Y2P4O13 [C2221], electrons
functional: r2SCAN + spin-orbit coupling
Seebeck coefficient (1e+18 cm⁻³ doping, 600 K): -509 μV K⁻¹
Seebeck coefficient (1e+19 cm⁻³ doping, 600 K): -313 μV K⁻¹
Seebeck coefficient (1e+20 cm⁻³ doping, 600 K): -133 μV K⁻¹
Seebeck coefficient (1e+21 cm⁻³ doping, 600 K): -13 μV K⁻¹

V<sub>2</sub>Ti<sub>3</sub>B<sub>6</sub> [Cmmm]
functional: r2SCAN
electronic density of states at the Fermi level N(E<sub>F</sub>): 0.40 per eV per atom

ordered InP<sub>0.4</sub>Sb<sub>0.6</sub> [Imm2]
functional: rMS-RPBEl
V/N: 31.6 Å^3/atom

Zn<sub>6</sub>AuNi [C2/m]
functional: r2SCAN
CIELAB lightness L*: 82
CIELAB a*: 4
CIELAB yellow-blue coordinate b*: -3
CIELAB chroma C*: 5

γ′-GaSe [R-3m], at 600 K
functional: r2SCAN+rVV10
frequency below which phonons contribute 50% of κ<sub>L</sub> in 100 nm grains: 60 1/cm
frequency below which phonons contribute 90% of κ<sub>L</sub> in 100 nm grains: 110 1/cm

Bi<sub>2</sub>HgFr<sub>4</sub> [R-3m]
functional: r2SCAN shifted to the HSE06 gap + spin-orbit coupling
theoretical onset–gap separation (E<sub>onset</sub> − E<sub>gap</sub>): 0.66 eV
photon energy hν at the 10 per micron onset of direct absorption: 1.57 eV
optical absorption coefficient for vertical transitions at a wavelength of 589 nm: 22 per μm
ideal solar conversion efficiency of a 0.5 micron thick PV cell without phonon-assisted absorption: 7.2 %

Cr23C6-type Co<sub>23</sub>B<sub>6</sub>
functional: r2SCAN+DMFT at 600 K with a fixed double counting, paramagnetic, with an assumed rate for phonons
DMFT resistivity at 600 K: 72 micro-ohm cm

Mg3VO4 [P2/c]
functional: r2SCAN
softest optical mode frequency at q = 0 (negative if unstable): 205.1 1/cm